Computed values

| Compound | Space group | Functional | Volume per atom [Å3/atom] |
|---|---|---|---|
| Mg2RuGa3 | Cmcm | r2SCAN | 16 |